compound  space group  method  cell volume V [Å³]  number of formula units Z
Li2PbGeS4  I-42m  r2SCAN meta-GGA  334.9  2